First-principles data

Sr<sub>3</sub>Bi<sub>2</sub>O (Cmcm, No. 63) by r2SCAN+rVV10 => elongation of the equilibrium shape 1.02, flatness of the equilibrium shape 1.181, share of the equilibrium shape on its main form of face 21 %, mean surface energy of the equilibrium shape 0.67 J/m², formation energy of a 5 nm particle -1.503 eV per atom, sphericity of the equilibrium shape 0.95
4H-silicon carbide (P6<sub>3</sub>mc, No. 186), Ge–C defect pair (Ge<sub>Si</sub>–C<sub>Si</sub>) by r2SCAN => lowest energy found relative to the nearest pair (charge 0, 4.36 Å apart) 0.08 eV
monolayer WTe<sub>2</sub> stacked on monolayer MoSe<sub>2</sub> by r2SCAN+rVV10 => binding energy 17.48 meV/Å², spacing 3.691 Å, interface dipole -0.099 eV
WRb₂Br₆ (C2/m) by r2SCAN+U+rVV10 => mean Bader basin volume (Rb) 28.4 Å³, mean Bader basin volume (W) 14.3 Å³, mean Bader basin volume (Br) 35.9 Å³
CaMgBi<sub>3</sub> (Pbcm, No. 57) by r2SCAN+rVV10 => mean Bader charge (Ca) 1.37 e, mean Bader charge (Mg) 1.49 e, mean Bader charge (Bi) -0.95 e
LaIr<sub>2</sub>B<sub>2</sub>N (I4/mmm, No. 139) by r2SCAN => elastic constant (C11) 345 GPa, elastic constant (C12) 191 GPa, elastic constant (C13) 182 GPa, elastic constant (C33) 361 GPa, elastic constant (C44) 94.3 GPa, elastic constant (C66) 167 GPa
La<sub>5</sub>RuSn<sub>3</sub> (P6<sub>3</sub>/mcm, No. 193) by r2SCAN => resistivity times mean free path along worst axis 63.6 ×10⁻¹⁶ Ω m²
InAl7N5AsP2 (Pm), -1% uniaxial strain along [010] by PET-OMAD-S (machine-learned potential) => volume 14.4 Å³/atom
Cs2La2CeSe6 (C2/m) by r2SCAN+rVV10 => energy of formation -2.01 eV/atom
InAu₂Nd (Fm-3m) by r2SCAN => colour CIELAB (L*) 86, colour CIELAB (a*) -1, colour CIELAB (b*) 23, colour CIELAB (C*) 23
InAlAs (In content 12.5%)/In<sub>0.0625</sub>Al<sub>0.125</sub>Ga<sub>0.8125</sub>As heterojunction (substrate: GaAs(001)) by HSE06+SOC => electron barrier from the first layer into the second -0.128 eV, hole barrier from the first layer into the second -0.382 eV, calculated first layer's gap 1.869 eV, calculated second layer's gap 1.359 eV
CsAsH<sub>2</sub> (Pmmn, No. 59) by r2SCAN+rVV10 => electron mass (along c) 0.44 m_e, electron mass (along a) 0.56 m_e, electron mass (along b) 1.3 m_e
N substituting for Si at the CoSi<sub>2</sub>(110)/Si(110) interface, 1.59×10¹⁴ per cm² by r2SCAN (remark: another sort of site lies lower; a lone dopant may differ; an idealized interface; this method failed its lab check) => shift of the electron barrier (doped less clean) 0.06 eV
wurtzite aluminum nitride, Zn–S defect pair (Zn<sub>Al</sub>–S<sub>N</sub>) by r2SCAN => lowest energy found relative to the nearest pair (charge 0, 3.08 Å apart) 0.44 eV, lowest energy found relative to the nearest pair (charge 0, 3.64 Å apart) 0.57 eV, lowest energy found relative to the nearest pair (charge 0, 4.37 Å apart) 0.61 eV
NaNi(CO<sub>3</sub>)<sub>2</sub> (R-3, No. 148) by r2SCAN+U => colour CIELAB (L*) 27, colour CIELAB (a*) 9, colour CIELAB (b*) -7, colour CIELAB (C*) 11
ordered Ba<sub>0.5</sub>Ca<sub>0.5</sub>N<sub>2</sub> (C2/m, No. 12) by r2SCAN => root-mean-square Fermi velocity 2.02 10⁵ m/s, plasma frequency along a 0.73 eV, plasma frequency along b 0.49 eV, plasma frequency along c 0.73 eV
C<sub>26</sub>H<sub>26</sub>Cl<sub>4</sub>P<sub>2</sub>W (P-1, No. 2) by r2SCAN+rVV10 => field gradient Vzz (W) -31.5 ×10²¹ V/m², field gradient's asymmetry (W) 0.12, field gradient Vzz (P) -7.61 ×10²¹ V/m², field gradient's asymmetry (P) 0.14
Y<sub>2</sub>Pd<sub>2</sub>Ag (P4/mbm, No. 127) by r2SCAN => colour CIELAB (L*) 74, colour CIELAB (a*) 1, colour CIELAB (b*) 4, colour CIELAB (C*) 4
C<sub>14</sub>H<sub>20</sub>MnN<sub>2</sub>O<sub>10</sub> (P-1, No. 2) by vdW-DF2 => energy of formation -0.63 eV/atom
SmAgIn<sub>2</sub> (P4/mbm, No. 127) by r2SCAN => energy of formation -0.44 eV/atom
ordered CdS<sub>0.8</sub>Se<sub>0.2</sub> (R-3m, No. 166), (11-20) facet, 3.8 Å film by HSE06 => calculated smallest direct gap 1.879 eV
Zr<sub>2</sub>FeNiIr<sub>2</sub>Al<sub>2</sub> (P-4m2, No. 115), (101) facet, terminated by a half-occupied layer of FeNi over 2 Al by r2SCAN => work function 4.30 eV
InP/HgZnSe (Hg content 43.75%) heterojunction (substrate: InP(110)) by HSE06+SOC => hole barrier from the first layer into the second 0.070 eV, calculated first layer's gap 1.384 eV, calculated second layer's gap 0.981 eV
YScAu<sub>2</sub>Ge<sub>2</sub> (P3m1, No. 156) by r2SCAN (remark: metallic, and in good metals electrons carry most of the heat) => bulk over shear modulus 2.10, longitudinal sound speed 4.30 km/s, transverse sound speed 2.32 km/s, mean sound speed 2.59 km/s, Debye temperature 285 K, minimum lattice thermal conductivity 0.68 W/(m K)